compound & symmetry & method & field gradient Vzz (Al) [×10²¹ V/m²] & field gradient's asymmetry (Al) & quadrupole coupling size (Al) [MHz] & highest NQR line (Al) [MHz] & field gradient Vzz (Si) [×10²¹ V/m²] & field gradient's asymmetry (Si) \\
\hline
AlSr$_{2}$Si & Amm2, #38 & r2SCAN & -0.84 & 0.95 & 2.99 & 0.799 & 0.61 & 0.89 \\